[r2SCAN+rVV10] monoclinic BiO₂ (bismuth dioxide) (space group C2/c): cell volume V = 335.8 Å³, number of atoms in the cell = 24, volume per atom = 13.99 Å³